Calculated properties

compound; symmetry; case; method; remark; result
β-gallium sesquioxide; -; Mo diffusing interstitially, q = +4, unpaired electrons: 2; RPA+ on HSE06's orbitals; "r2SCAN's barrier changed by +0.31 eV from the smaller supercell to the larger, so it may not be converged in the cell's size; In r2SCAN a form with the displaced host atom further from the guest, or the host further rearranged, lies up to 0.3 eV below the lowest compact form; r2SCAN's value in the smaller cell, where this and the later corrections are taken, differs from the larger cell's by 0.32 eV; this method missed its lab check"; diffusion barrier along [0 0 1] 1.37 eV
FeIrAl2; Fm-3m, No. 225; -; r2SCAN; -; "modulus of rigidity 108 GPa; E 272 GPa; negative ratio of transverse to axial strain 0.26; crystallographic density Dx 9.87 g cm⁻³; bulk modulus B 186 GPa; universal anisotropic index 0.31"
Ta4Co5As5; I-4, No. 82; -; r2SCAN; -; "density of states effective mass for electrons 6.0 m0; effective density of states at the conduction band edge at 300 K 3.7e+20 cm⁻³; energy distance from the lowest conduction band to the next 0.01 eV; effective hole mass 6.0 m0; density of states effective mass of holes 11 m0; effective density of states in the valence band at 300 K 9.6e+20 cm⁻³"
In3IBr2; I4/mmm; -; r²SCAN+rVV10; -; "electron eff. mass (ab plane) 0.32 m0; electron effective mass along c 0.30 m0"
InGaP2; P3m1, No. 156; bands: hse06, direction: fastest, kelvin: 300, field: 20, length: 50, height: 0.5; ensemble Monte Carlo (on r²SCAN's valleys corrected by HSE06, with an input set by hand); with an input chosen by hand; "maximum electron drift velocity 2.12 10⁷ cm/s; electric field to reach 90% of the maximum electron drift velocity 11 kV/cm; field strength at which the electron drift velocity vd peaks 16 kV/cm; electron velocity roll-off from the peak field Ep to 2E_p 29 %; electron vd (20 kV/cm) 2.03 10⁷ cm/s; electron ⟨E⟩ at 20 kV/cm 0.244 eV"
ZnS–AlP heterointerface, strained to ZnS (110); -; -; HSE06 + SOC; -; "ΔEv (first layer relative to the second layer) -0.792 eV; theoretical bandgap of the first layer 3.39 eV; theoretical bandgap of the second layer 2.02 eV"
monolayer ZrSe2/RuAl (110); -; -; r²SCAN+rVV10; -; "energy per unit area to separate the interface into unrelaxed slabs 1.394 J/m²; interfacial separation d_int 2.325 angstrom; contact work function 4.847 eV; vacuum level with the sheet relative to that without it 0.207 eV"
Pt9GaAl2; P4/mmm; -; r2SCAN; -; "occupation n_5d per Pt atom 8.9; occupied Pt 5d band centre relative to EF -3.56 eV; occupation n_4s per Ga atom 1.3; occupied Ga 4s band centre relative to EF -6.56 eV; occupation n_4p per Ga atom 2.1; occupied Ga 4p band centre relative to EF -4.91 eV"
AgCdGaTe3; Cm, No. 8; -; r2SCAN; -; "Fröhlich binding energy for holes 7 meV; electron polaron binding energy (Fröhlich model) 3 meV"
Ba5Sn3; I4/mcm, No. 140; -; r²SCAN + SOC; The undoped crystal's own electrons and holes change the coefficient by 10 μV/K or more up to 10²⁰ per cm³ at 300 K, up to 10²⁰ at 600 K and up to 10²¹ at 900 K, and the second set's often at heavier doping and lower temperature too. Those values hang on the overlap, and on giving electrons and holes the same relaxation time. r2SCAN can close a real gap. HSE06 gives these bands no gap; "undoped Seebeck coefficient at 300 K in the density-of-states scattering model 60 μV/K; undoped Seebeck coefficient at 600 K in the density-of-states scattering model 70 μV/K; undoped Seebeck coefficient at 900 K in the density-of-states scattering model 59 μV/K"
RbIrSbO6; P312, No. 149; -; r2SCAN; -; hole effective mass in the ab plane 4.7 m0
Sn3Si3N8; C2, No. 5; uniaxial strain ∥ [001]: +1.5%; HSE06; -; conduction-band effective mass 0.28 m0
Mg4Pt2InAl; P-6m2, No. 187; -; SG4; -; formation energy from the elements -0.57 eV/atom
Nb3Mn2Fe; P4/mmm, No. 123; -; r2SCAN; -; "average Bader volume per Nb atom 14.4 Å3; average Bader volume per Mn atom 14.2 Å3; average Bader volume per Fe atom 14.3 Å3"
AuInSe2; P-1, No. 2; -; r²SCAN+rVV10; -; "single-layer electron affinity 3.98 eV; single-layer thickness (outermost atoms, center to center) 5.66 angstrom; interlayer d-spacing of the bulk 7.60 angstrom; shortest interlayer contact 3.61 angstrom"
Sc8CN3S3; R-3m, No. 166; neutral S monovacancy, 30-atom supercell, elemental reference states; MACE-MPA-0 (machine-learned potential); -; formation enthalpy 3.96 eV
CaScRuO6; P-31c, No. 163; -; r2SCAN; -; "average frequency weighted by the Ca partial VDOS 191 cm⁻¹; average frequency weighted by the Sc partial VDOS 236 cm⁻¹; average frequency weighted by the Ru partial VDOS 256 cm⁻¹; average frequency weighted by the O partial VDOS 410 cm⁻¹"
rock-salt magnesium selenide; Fm-3m, No. 225; (311) surface, outermost layer a half-occupied layer of Mg, subsurface Se; r2SCAN; -; γ_surf 0.72 J/m²
CdO; I4/mcm; -; r2SCAN; -; "single-axis rms displacement u_rms (Cd, 298 K) 0.097 angstrom; single-axis rms displacement u_rms (O, 298 K) 0.099 angstrom"
MgO2H2 (0001) on top of ZnO (10-10); -; -; r²SCAN+rVV10 with HSE06 band edges; -; "ΔEv (film relative to the substrate) -1.87 eV; ΔEc (film relative to the substrate) 2.15 eV"
Sc4NiZn2Ga; R-3m, No. 166; -; r2SCAN; metallic, and in good metals electrons carry most of the heat; "bulk-to-shear modulus ratio 1.85; P-wave velocity VP 5.51 km/s; shear sound velocity 3.09 km/s; average sound velocity 3.44 km/s; Debye characteristic temperature 392 K; minimum lattice thermal conductivity 0.96 W/(m·K)"
WSi2O6; C2/c, No. 15; (110) surface, outermost layer O, subsurface WO; r²SCAN+U; -; theoretical Eg,surf 1.74 eV
Ga2AlP2Sb; I-4m2, No. 119; 1.5 GPa; TM; doubtful: the cell isn't fully relaxed; theoretical bandgap energy 0.70 eV
Zn4B6O13; I-43m, No. 217; -; the study of doping limits (r²SCAN, against HSE06's band edges); -; "n-type doping limit below the conduction band minimum 0.33 eV; p-type Fermi-level pinning energy above the valence-band maximum 1.11 eV"